We ran r²SCAN+rVV10 on Ca5GeSe6 (C2/m) and found that its constant-volume heat capacity (Cv, 50 K) is 102 J/(mol K), its constant-volume heat capacity (Cv, 100 K) is 209 J/(mol K), its constant-volume heat capacity (Cv, 200 K) is 271 J/(mol K), its constant-volume heat capacity (Cv, 298 K) is 286 J/(mol K), its constant-volume heat capacity (Cv, 600 K) is 296 J/(mol K) and its constant-volume heat capacity (Cv, 1000 K) is 298 J/(mol K).
Measurements on Ta2O5 (phase not stated) find a heat capacity of 135.2 J/(mol K) (298.15 K). We ran r²SCAN on Ta2O5 (Pbam) and found that its constant-volume heat capacity (Cv, 50 K) is 26.6 J/(mol K), its constant-volume heat capacity (Cv, 100 K) is 60.9 J/(mol K), its constant-volume heat capacity (Cv, 200 K) is 106.4 J/(mol K), its constant-volume heat capacity (Cv, 298 K) is 130.2 J/(mol K), its constant-volume heat capacity (Cv, 600 K) is 158.9 J/(mol K) and its constant-volume heat capacity (Cv, 1000 K) is 168.7 J/(mol K).
When half-Heusler TiRhSb (F-43m) is calculated with r²SCAN, the constant-volume heat capacity (Cv, 50 K) is 15.9 J/(mol K), the constant-volume heat capacity (Cv, 100 K) is 42.9 J/(mol K), the constant-volume heat capacity (Cv, 200 K) is 63.9 J/(mol K), the constant-volume heat capacity (Cv, 298 K) is 69.6 J/(mol K), the constant-volume heat capacity (Cv, 600 K) is 73.5 J/(mol K) and the constant-volume heat capacity (Cv, 1000 K) is 74.4 J/(mol K).
When Np(PO4)F (P21/c) is calculated with r²SCAN, the constant-volume heat capacity (Cv, 50 K) is 24.5 J/(mol K), the constant-volume heat capacity (Cv, 100 K) is 58.8 J/(mol K), the constant-volume heat capacity (Cv, 200 K) is 100.8 J/(mol K), the constant-volume heat capacity (Cv, 298 K) is 123.9 J/(mol K), the constant-volume heat capacity (Cv, 600 K) is 154.7 J/(mol K) and the constant-volume heat capacity (Cv, 1000 K) is 166.6 J/(mol K).
We ran r²SCAN+rVV10 on RbNbOBr4 (C2) and found that its constant-volume heat capacity (Cv, 50 K) is 77.7 J/(mol K), its constant-volume heat capacity (Cv, 100 K) is 122.5 J/(mol K), its constant-volume heat capacity (Cv, 200 K) is 151.9 J/(mol K), its constant-volume heat capacity (Cv, 298 K) is 161.7 J/(mol K), its constant-volume heat capacity (Cv, 600 K) is 170.1 J/(mol K) and its constant-volume heat capacity (Cv, 1000 K) is 172.9 J/(mol K).
We ran r²SCAN+U on ZrVO4 (C2/m) and found that its constant-volume heat capacity (Cv, 50 K) is 13.2 J/(mol K), its constant-volume heat capacity (Cv, 100 K) is 42.6 J/(mol K), its constant-volume heat capacity (Cv, 200 K) is 87.6 J/(mol K), its constant-volume heat capacity (Cv, 298 K) is 111.6 J/(mol K), its constant-volume heat capacity (Cv, 600 K) is 137.4 J/(mol K) and its constant-volume heat capacity (Cv, 1000 K) is 145.2 J/(mol K).
We ran r²SCAN on YCu2F6 (C2/m) and found that its constant-volume heat capacity (Cv, 50 K) is 49.5 J/(mol K), its constant-volume heat capacity (Cv, 100 K) is 110.7 J/(mol K), its constant-volume heat capacity (Cv, 200 K) is 175.5 J/(mol K), its constant-volume heat capacity (Cv, 298 K) is 198.9 J/(mol K), its constant-volume heat capacity (Cv, 600 K) is 217.8 J/(mol K) and its constant-volume heat capacity (Cv, 1000 K) is 222.3 J/(mol K).
Measurements on Ca2B2O5 (P21/c) find a heat capacity of 147.1 J/(mol K) (298 K). When Ca2B2O5 (P212121) is calculated with r²SCAN, the constant-volume heat capacity (Cv, 50 K) is 17.1 J/(mol K), the constant-volume heat capacity (Cv, 100 K) is 59.4 J/(mol K), the constant-volume heat capacity (Cv, 200 K) is 113.4 J/(mol K), the constant-volume heat capacity (Cv, 298 K) is 144.0 J/(mol K), the constant-volume heat capacity (Cv, 600 K) is 189.9 J/(mol K) and the constant-volume heat capacity (Cv, 1000 K) is 209.7 J/(mol K).
We ran r²SCAN on Bi10Mo3O24 (C2) and found that its constant-volume heat capacity (Cv, 50 K) is 233 J/(mol K), its constant-volume heat capacity (Cv, 100 K) is 418 J/(mol K), its constant-volume heat capacity (Cv, 200 K) is 640 J/(mol K), its constant-volume heat capacity (Cv, 298 K) is 747 J/(mol K), its constant-volume heat capacity (Cv, 600 K) is 866 J/(mol K) and its constant-volume heat capacity (Cv, 1000 K) is 899 J/(mol K).
When palladium trifluoride (PdF3) (P321) is calculated with r²SCAN, the constant-volume heat capacity (Cv, 50 K) is 18.8 J/(mol K), the constant-volume heat capacity (Cv, 100 K) is 45.2 J/(mol K), the constant-volume heat capacity (Cv, 200 K) is 74.4 J/(mol K), the constant-volume heat capacity (Cv, 298 K) is 86.0 J/(mol K), the constant-volume heat capacity (Cv, 600 K) is 96.0 J/(mol K) and the constant-volume heat capacity (Cv, 1000 K) is 98.4 J/(mol K).
We ran r²SCAN+rVV10 on CaYAuTe3 (P21/m) and found that its constant-volume heat capacity (Cv, 50 K) is 77.4 J/(mol K), its constant-volume heat capacity (Cv, 100 K) is 121.2 J/(mol K), its constant-volume heat capacity (Cv, 200 K) is 141.6 J/(mol K), its constant-volume heat capacity (Cv, 298 K) is 145.8 J/(mol K), its constant-volume heat capacity (Cv, 600 K) is 148.8 J/(mol K) and its constant-volume heat capacity (Cv, 1000 K) is 149.4 J/(mol K).
We ran r²SCAN on Sc4RuAl3 (P4/mmm) and found that its constant-volume heat capacity (Cv, 50 K) is 32.0 J/(mol K), its constant-volume heat capacity (Cv, 100 K) is 98.4 J/(mol K), its constant-volume heat capacity (Cv, 200 K) is 161.6 J/(mol K), its constant-volume heat capacity (Cv, 298 K) is 180.8 J/(mol K), its constant-volume heat capacity (Cv, 600 K) is 194.4 J/(mol K) and its constant-volume heat capacity (Cv, 1000 K) is 197.6 J/(mol K).
When Co5B16 (Pmma) is calculated with r²SCAN, the constant-volume heat capacity (Cv, 50 K) is 13 J/(mol K), the constant-volume heat capacity (Cv, 100 K) is 71 J/(mol K), the constant-volume heat capacity (Cv, 200 K) is 206 J/(mol K), the constant-volume heat capacity (Cv, 298 K) is 309 J/(mol K), the constant-volume heat capacity (Cv, 600 K) is 447 J/(mol K) and the constant-volume heat capacity (Cv, 1000 K) is 494 J/(mol K).
When SrGa4S7 (Pmn21) is calculated with r²SCAN, the constant-volume heat capacity (Cv, 50 K) is 78 J/(mol K), the constant-volume heat capacity (Cv, 100 K) is 156 J/(mol K), the constant-volume heat capacity (Cv, 200 K) is 239 J/(mol K), the constant-volume heat capacity (Cv, 298 K) is 268 J/(mol K), the constant-volume heat capacity (Cv, 600 K) is 290 J/(mol K) and the constant-volume heat capacity (Cv, 1000 K) is 296 J/(mol K).
When KLi6IrO6 (R-3m) is calculated with r²SCAN, the constant-volume heat capacity (Cv, 50 K) is 25 J/(mol K), the constant-volume heat capacity (Cv, 100 K) is 76 J/(mol K), the constant-volume heat capacity (Cv, 200 K) is 185 J/(mol K), the constant-volume heat capacity (Cv, 298 K) is 252 J/(mol K), the constant-volume heat capacity (Cv, 600 K) is 319 J/(mol K) and the constant-volume heat capacity (Cv, 1000 K) is 337 J/(mol K).
We ran r²SCAN on langasite-type CNGS (Ca3Ga3NbSi2O14) and found that its constant-volume heat capacity (Cv, 50 K) is 69 J/(mol K), its constant-volume heat capacity (Cv, 100 K) is 177 J/(mol K), its constant-volume heat capacity (Cv, 200 K) is 324 J/(mol K), its constant-volume heat capacity (Cv, 298 K) is 412 J/(mol K), its constant-volume heat capacity (Cv, 600 K) is 518 J/(mol K) and its constant-volume heat capacity (Cv, 1000 K) is 552 J/(mol K).